According to HSE06, CaNbVO6 [P1] has a calculated band gap of 4.14 eV.